First-principles data

In2Ir2RhSnY3 (Amm2, #38)
functional: r²SCAN
volume-normalized absorption cross section of a small nanosphere in water (400–700 nm): 15 μm²/μm³
volume-normalized absorption cross section of a small nanosphere in water (700–1350 nm): 6.5 μm²/μm³

InNb12Pd3 (Pmmm, #47)
functional: r²SCAN
volume-normalized absorption cross section of a small nanosphere in water (400–700 nm): 11 μm²/μm³
volume-normalized absorption cross section of a small nanosphere in water (700–1350 nm): 3.0 μm²/μm³

CoTa (Pnma, #62)
functional: r²SCAN
volume-normalized absorption cross section of a small nanosphere in water (400–700 nm): 9.3 μm²/μm³
volume-normalized absorption cross section of a small nanosphere in water (700–1350 nm): 3.3 μm²/μm³

Ca2Pd3Sn2 (R3m, #160)
functional: r²SCAN
volume-normalized absorption cross section of a small nanosphere in water (400–700 nm): 29 μm²/μm³
volume-normalized absorption cross section of a small nanosphere in water (700–1350 nm): 8.9 μm²/μm³

HfMo4Zr (F-43m, #216)
functional: r²SCAN
volume-normalized absorption cross section of a small nanosphere in water (400–700 nm): 8.8 μm²/μm³
volume-normalized absorption cross section of a small nanosphere in water (700–1350 nm): 2.7 μm²/μm³

P4Pd2Sr3Zn2 (P-3m1, #164)
functional: r²SCAN
volume-normalized absorption cross section of a small nanosphere in water (400–700 nm): 13 μm²/μm³
volume-normalized absorption cross section of a small nanosphere in water (700–1350 nm): 10 μm²/μm³

La2MgPd4Si3 (P-4m2, #115)
functional: r²SCAN
volume-normalized absorption cross section of a small nanosphere in water (400–700 nm): 25 μm²/μm³
volume-normalized absorption cross section of a small nanosphere in water (700–1350 nm): 7.5 μm²/μm³

CuF6Zn (R-3, #148)
functional: r²SCAN
volume-normalized absorption cross section of a small nanosphere in water (400–700 nm): 38 μm²/μm³
volume-normalized absorption cross section of a small nanosphere in water (700–1350 nm): 9.8 μm²/μm³